Ra3Al2Sn2 (Immm)
functional: r²SCAN
unscreened plasma frequency ωp from the r²SCAN functional: 1.96 eV
electrical resistivity of a square nanowire 8 nm wide at room temperature (r2SCAN): 72.7 μΩ cm
phonon contribution to the resistivity at 77 K (Ziman formula, r2SCAN meta-GGA): 17.90 μΩ cm
phonon-limited temperature coefficient of resistivity α (r2SCAN, 300 K): 0.35 % per K
electron transport lifetime τtr at room temperature (Drude model, r2SCAN): 14.1 fs
electrical resistivity anisotropy ratio (max/min): 13.25